Calculated properties

NbVRhPt (Pmmm) / r2SCAN meta-GGA / volume of the unit cell 59.76 Å³ / number of formula units Z 1
monoclinic B<sub>3</sub>As<sub>3</sub>N<sub>8</sub> (Pm, no. 6) / GGA-PBE / volume of the conventional unit cell (14 atoms) 140.5 Å³
tetragonal Co<sub>5</sub>Sn<sub>7</sub> (I4mm, no. 107) / r2SCAN meta-GGA / cell volume (24 atoms) 424.8 Å³
MgMnPF (P4/nmm) / r2SCAN meta-GGA / unit cell volume 144.1 Å³ / number of formula units Z 2
Ga2GeTe (I-42d) / HSEsol / volume of the conventional unit cell (16 atoms) 414.1 Å³
cubic NiHg (Pm-3m, no. 221) / r2SCAN meta-GGA / volume of the unit cell (Z = 1) 30.10 Å³
orthorhombic Y<sub>2</sub>TaNbO<sub>8</sub> (Immm, no. 71) / GGA-PBE / conventional cell volume (24 atoms) 322.4 Å³
orthorhombic TaWMo<sub>4</sub>P<sub>6</sub> (Pmm2, no. 25) / GGA-PBEsol / unit cell volume 172.5 Å³ / number of atoms in the cell 12 / volume per atom 14.38 Å³